Compound	Space group	Case	Method	Result	expt.
Rh4Al	I4/m	(110) surface plane, 4.2 Å slab	PBEsol+DMFT	linear specific heat coefficient γ 22.295 mJ/(mol K²)	-
B2 YAg	-	-	DFT (PBEsol)	orientation-averaged linear thermal expansion coefficient αL(300 K) 12.75 ×10⁻⁶ K⁻¹; mean Gruneisen parameter ⟨γ⟩ (300 K) 1.608; molar heat capacity at constant pressure and 300 K 50.82 J/(mol K); 298.15 K entropy 94.60 J/(mol K)	-
HfVFe	Imma	-	DFT (r2SCAN)	E_hull 0.0 meV/atom; cohesive energy Ec 5.39 eV/atom; DOS at the Fermi level 0.61 per eV per atom; bare Sommerfeld coefficient 4.29 mJ/(mol K²); theoretical density 10.33 g/cm3; formation energy E_f calculated with spin–orbit coupling (SOC) -0.160 eV/atom	-
Sc5Ru4Al	P4/mmm	-	DFT (r2SCAN)	E_hull 21 meV/atom; cohesive energy Ec 5.49 eV/atom; DOS at the Fermi level 0.54 per eV per atom; bare Sommerfeld coefficient 12.8 mJ/(mol K²); theoretical density 6.43 g/cm3	-
Ni2CuAuS8	C2/m	-	PBEsol+DMFT	linear specific heat coefficient γ 15.60 mJ/(mol K²)	-
ScTaRuRh	F-43m	-	DFT (r2SCAN)	E_hull 103 meV/atom; cohesive energy Ec 6.58 eV/atom; DOS at the Fermi level 0.77 per eV per atom; bare Sommerfeld coefficient 7.20 mJ/(mol K²); theoretical density 11.15 g/cm3; formation energy E_f calculated with spin–orbit coupling (SOC) -0.653 eV/atom	-
SrMnO4	P21/c	-	r²SCAN+U	heat capacity at constant volume (50 K) 28.8 J/(mol K); heat capacity at constant volume (100 K) 61.8 J/(mol K); heat capacity at constant volume (200 K) 96.0 J/(mol K); heat capacity at constant volume (298 K) 113.4 J/(mol K); heat capacity at constant volume (600 K) 136.8 J/(mol K); heat capacity at constant volume (1000 K) 144.6 J/(mol K)	-
TiTa2VC3	R3m	-	PBEsol+DMFT	linear specific heat coefficient γ 14.273 mJ/(mol K²)	-
Ba2Rh5B4	Fmmm	-	DFT (r2SCAN)	E_hull 6 meV/atom; cohesive energy Ec 5.63 eV/atom; DOS at the Fermi level 0.44 per eV per atom; bare Sommerfeld coefficient 11.4 mJ/(mol K²); theoretical density 8.35 g/cm3	-
Au3Zn7	C2/m	-	DFT (r2SCAN)	E_hull 42 meV/atom; cohesive energy Ec 2.21 eV/atom; DOS at the Fermi level 0.23 per eV per atom; bare Sommerfeld coefficient 5.5 mJ/(mol K²); theoretical density 11.59 g/cm3; formation energy E_f calculated with spin–orbit coupling (SOC) -0.159 eV/atom	-
ordered ZnSe0.75S0.25	R3m	-	DFT (r2SCAN)	vibrational entropy S_vib at T = 50 K 8.4 J/(mol K); vibrational entropy S_vib at T = 100 K 24.2 J/(mol K); vibrational entropy S_vib at T = 200 K 50.6 J/(mol K); vibrational entropy S_vib at T = 298 K 68.8 J/(mol K); vibrational entropy S_vib at T = 600 K 102.4 J/(mol K); vibrational entropy S_vib at T = 1000 K 127.6 J/(mol K)	-
Cu2SO4	C2/c	-	DFT (r2SCAN)	heat capacity at constant volume (50 K) 37.8 J/(mol K); heat capacity at constant volume (100 K) 67.2 J/(mol K); heat capacity at constant volume (200 K) 100.8 J/(mol K); heat capacity at constant volume (298 K) 122.5 J/(mol K); heat capacity at constant volume (600 K) 154.0 J/(mol K); heat capacity at constant volume (1000 K) 165.9 J/(mol K)	-
cotunnite-type CaH2	-	-	PET-OMAD-S (machine-learned potential)	frequency of the lowest Γ-point optical mode (negative values denote imaginary frequencies) 121.2 cm-1; orientation-averaged linear thermal expansion coefficient αL(300 K) 16.07 ×10⁻⁶ K⁻¹; mean Gruneisen parameter ⟨γ⟩ (300 K) 1.233; molar heat capacity at constant pressure and 300 K 39.00 J/(mol K); 298.15 K entropy 36.15 J/(mol K)	heat capacity 41 J/(mol K) (298.15 K), standard entropy 42 J/(mol K) (orthorhombic, 298 K)
Ni3Sn intermetallic	-	-	DFT (r2SCAN)	ΔV/V on formation from the elements -15.2 %; formation enthalpy -61.2 kJ/mol; formation energy relative to competing phases 2.92 kJ/mol; modulus of elasticity in tension 198 GPa; B 187 GPa; shear modulus G 75 GPa	-
MnCo	Cmmm	-	DFT (r2SCAN)	E_hull 81 meV/atom; cohesive energy Ec 4.09 eV/atom; DOS at the Fermi level 0.71 per eV per atom; bare Sommerfeld coefficient 3.34 mJ/(mol K²); theoretical density 7.98 g/cm3	-
BaBi2Ru8O24	Cm	-	harmonic phonons (r²SCAN+rVV10, with PBEsol+U's Born charges)	ratio of the frequencies just above and just below the lowest phonon gap in r2SCAN (1 for a gapless spectrum) 1.13; zero-point vibrational energy (ZPVE) from the r2SCAN meta-GGA 67.6 meV/atom; vibrational contribution to the entropy at 298 K using the r²SCAN functional 686 J/(mol K); lattice specific heat at 298 K in the harmonic approximation (r2SCAN) 658 J/(mol K)	-
Ce2Pt7Si4	Pnma	-	DFT (r2SCAN)	E_hull 16 meV/atom; cohesive energy Ec 6.18 eV/atom; DOS at the Fermi level 0.55 per eV per atom; bare Sommerfeld coefficient 16.9 mJ/(mol K²); theoretical density 13 g/cm3; formation energy E_f calculated with spin–orbit coupling (SOC) -1.047 eV/atom	-
La4Fe3C5	C2/m	-	DFT (r2SCAN)	E_hull 67 meV/atom; cohesive energy Ec 5.82 eV/atom; DOS at the Fermi level 0.52 per eV per atom; bare Sommerfeld coefficient 14.6 mJ/(mol K²); theoretical density 6.18 g/cm3	-
HfNb4	C2/m	-	PBEsol+DMFT	linear specific heat coefficient γ 19.215 mJ/(mol K²)	-
Zr2Cu2In	P4_2/mnm	-	DFT (r2SCAN)	E_hull 0.0 meV/atom; cohesive energy Ec 4.66 eV/atom; DOS at the Fermi level 0.41 per eV per atom; bare Sommerfeld coefficient 4.80 mJ/(mol K²); theoretical density 7.90 g/cm3	-
NbRh2Zn	Pmmn	-	DFT (r2SCAN)	E_hull 46 meV/atom; cohesive energy Ec 5.25 eV/atom; DOS at the Fermi level 0.57 per eV per atom; bare Sommerfeld coefficient 5.36 mJ/(mol K²); theoretical density 10.38 g/cm3	-
Y2Cr2C3	C2/m	-	DFT (r2SCAN)	E_hull 0.0 meV/atom; cohesive energy Ec 5.78 eV/atom; DOS at the Fermi level 0.41 per eV per atom; bare Sommerfeld coefficient 6.72 mJ/(mol K²); theoretical density 5.59 g/cm3	-
NbW3	P4/mmm	-	PET-OMAD-S (machine-learned potential)	frequency of the lowest Γ-point optical mode (negative values denote imaginary frequencies) 144.2 cm-1; orientation-averaged linear thermal expansion coefficient αL(300 K) 5.091 ×10⁻⁶ K⁻¹; linear thermal expansivity normal to the c-axis at 300 K 4.660 ×10⁻⁶ K⁻¹; linear thermal expansivity along c at 300 K 5.951 ×10⁻⁶ K⁻¹; mean Gruneisen parameter ⟨γ⟩ (300 K) 1.615; molar heat capacity at constant pressure and 300 K 95.20 J/(mol K)	-
Ca2CuZn	P4/mmm	-	DFT (r2SCAN)	E_hull 88 meV/atom; cohesive energy Ec 2.48 eV/atom; DOS at the Fermi level 0.72 per eV per atom; bare Sommerfeld coefficient 6.76 mJ/(mol K²); theoretical density 3.74 g/cm3	-